First-principles data

DFT-r2SCAN run on tetragonal Zr2Sb (zirconium antimonide) (I4/mmm), interstitial oxygen (remark: in a cell of 12 atoms) finished: binding energy (BE) of one additional O atom = 4.45 eV, lattice volume expansion due to a single oxygen interstitial = 5.8 Å3